At the r2SCAN level, ScRhAu₂ (I4/mmm, no. 139) shows a Sc 3d orbital occupancy per atom of 1.8, a mean energy of the filled scandium 3d states measured from the Fermi level of -2.53 eV, a Rh 4d orbital occupancy per atom of 8.6, a mean energy of the filled rhodium 4d states measured from the Fermi level of -1.72 eV, an Au 5d orbital occupancy per atom of 9.6 and a mean energy of the filled gold 5d states measured from the Fermi level of -4.73 eV.